Simulation summary

formula, symmetry, case, functional, remark, result
Hf-Au-Al compound HfAuAl, F-43m, at 300 K, DFT (r2SCAN), -, cubic anharmonicity of the forces at classical thermal amplitudes as a percentage of the harmonic term 14; four-phonon percentage of the total scattering rate of heat-carrying phonons 9; off-diagonal contribution to lattice thermal conductivity in percent 0.00
Y-In-Sn compound Y8InSn5, I-4, -, DFT (r2SCAN), -, DOS at the Fermi level (SOC included) 0.49 per eV per atom
AgHg2BSe4, Pmn21, -, PET-MAD-S 1.6 (machine-learned potential), -, E_f -0.20 eV per atom
SmNi2P2 (samarium nickel phosphide), Fmmm, -, DFT (PBEsol), -, cell length a 5.469 Å; lattice constant b 5.475 Å; cell parameter along the c axis 9.395 Å; ρ_calc 7.785 g cm⁻³; ⟨dNN⟩ 2.404 Å; minimum first-shell distance around Ni 2.260 Å
Mg-Bi compound Mg15Bi, P-6m2, -, DFT (r2SCAN), -, electric field gradient Vzz at Bi 12.9 ×10²¹ V/m²; quadrupole asymmetry parameter for bismuth 0.00; size of the Bi NMR quadrupolar coupling CQ 132 MHz; highest Bi NQR frequency 21.9 MHz
Ru-Al compound RuAl2, Fddd, +1% biaxial strain in the (001) plane, DFT (r2SCAN), -, atomic volume 14.0 A^3/atom
Cu74Ti26 amorphous alloy, -, -, DFT (r2SCAN), a learned potential made the glass; some cells are partly ordered, density d 7.56 g cm⁻³
LuFe2O4 (lutetium iron oxide), C2/m, -, r2SCAN+U, -, avg. Bader charge (Lu) 2.22 e; avg. Bader charge (Fe) 1.66 e; avg. Bader charge (O) -1.39 e